- LaTi<sub>2</sub>O<sub>5</sub> in Pmmn: r²SCAN+U total spin moment 0.00 μB per formula unit
- Zn<sub>2</sub>SnGeP<sub>4</sub> in I-4: DFT (r2SCAN) net magnetic moment 0.00 μB/formula unit
- Ru<sub>15</sub>O<sub>32</sub> in Fmmm: DFT (r2SCAN) total spin moment 1.02 μB/formula unit
- WMo<sub>2</sub>VS<sub>8</sub> in P3m1: PBE+D3(BJ) (remark: another spin order may be lower) total spin moment per formula unit 0.78 μB
- CsCd<sub>2</sub>F<sub>6</sub> in P-31m: DFT (r2SCAN) net magnetic moment 1.00 μB/formula unit
- Cs<sub>2</sub>ThO<sub>3</sub> in Immm: r²SCAN+rVV10 total magnetic moment 0.00 μB per formula unit
- Sr<sub>2</sub>YO<sub>3</sub> in Immm: DFT (r2SCAN) total spin moment 0.00 μB per formula unit
- tetragonal KSbO(OH)4 in #83: DFT (r2SCAN) magnetic moment 0.00 μB per formula unit
- TaMoNi<sub>6</sub> in Pmm2: DFT (r2SCAN) magnetic moment per formula unit 0.00 μB
- Mg<sub>3</sub>Pd in P6<sub>3</sub>/mmc: DFT (r2SCAN) total magnetic moment 0.00 μB/formula unit
- WRu<sub>2</sub> in I4<sub>1</sub>/amd: DFT (r2SCAN) total spin moment 0.00 μB/formula unit
- HfZr<sub>2</sub>VN<sub>4</sub> in Pmm2: hybrid DFT (HSE06) (remark: another spin order may be lower) magnetic moment 2.24 μB per formula unit